According to MACE-MPA-0 (machine-learned potential), TaAu7 (Im-3m, #229) has a unit cell volume of 291.3 Å³ and a number of formula units Z of 2.
According to optB86b-vdW, B2NP (P-6m2, #187) has a unit cell volume of 52.59 Å³, a number of formula units Z of 1 and a volume per atom of 13.15 Å³.